r2SCAN run on Ga6AuRu5 in Immm finished: R(450 nm) = 43 %, R(550 nm) = 46 %, R(633 nm) = 44 %, R(650 nm) = 44 %
AM05 run on Hg2Cd2STe3 in Pmm2, neutral H interstitial, vs. pure elements, 32 atoms/cell (remark: doubtful: it includes the strain energy of another functional's geometry) finished: defect formation energy = 0.65 eV
r2SCAN run on Mo5Nb2Ta in I4/mmm finished: Nb NQCC (absolute value) = 5.35 MHz, highest ν_NQR(Nb) = 0.891 MHz
r²SCAN + spin-orbit coupling run on SnBa3P3 in P21/c, hole carriers (remark: The undoped crystal's own electrons and holes change the coefficient by 10 μV/K or more up to 10¹⁸ per cm³ at 900 K, and the second set's often at heavier doping and lower temperature too. Those values hang on the gap, and on giving electrons and holes the same relaxation time. r2SCAN usually makes a gap too narrow. HSE06 gives these bands a gap of 1.37 eV) finished: S (900 K, doping 1e+18 cm⁻³) = 571 uV/K, S (900 K, doping 1e+19 cm⁻³) = 448 uV/K, S (900 K, doping 1e+20 cm⁻³) = 254 uV/K, S (900 K, doping 1e+21 cm⁻³) = 76 uV/K
r2SCAN run on Al3Hf2Sc3 in Immm finished: Hf–Al nearest-neighbor distance = 2.88 Å, Sc–Al nearest-neighbor distance = 2.91 Å
HSE06 run on NbCuN2 in R-3m, 2p3/2 core orbital of copper finished: VBM-referenced binding energy (BE) = 929.54 eV
r²SCAN+rVV10 with HSE06 band edges run on orthorhombic molybdenum(VI) oxide, Cl dopant on an O site, 4c position, (x, y, z) = (0.23, 0.25, 0.03) (remark: further charges may be stable) finished: luminescence band width at 300 K for capture of a hole by the defect with charge 0 = 0.54 eV
r²SCAN+rVV10 shifted to the HSE06 gap run on K5Pb3As3 in Pnma finished: refractive index for 589 nm light polarised parallel to the a-axis = 3.06, refractive index along the b axis at 589 nm = 4.15, n_c(589 nm) = 3.06
HSE06+SOC run on Cs2HfBrI5 in I4mm finished: calculated largest energy gap near the Fermi level = 2.701 eV, calculated HOMO-LUMO energy gap ΔE_HL = 2.701 eV
r2SCAN run on Fe4MnSc in F-43m finished: color coordinate L* = 79, CIELAB a* = 1, CIELAB b* (+ yellow, − blue) = 2, CIE 1976 a,b chroma = 3
r2SCAN run on Cu8CoGa7O16 in P1 (remark: the magnetic order is undecided) finished: magnetization M = 0.12 μB per atom
HSE06 run on In4GaAl3N8 in Pm, neutral Al interstitial, 32-atom cell finished: calculated largest energy gap near the Fermi level = 1.594 eV, calculated HOMO-LUMO energy gap ΔE_HL = 0.000 eV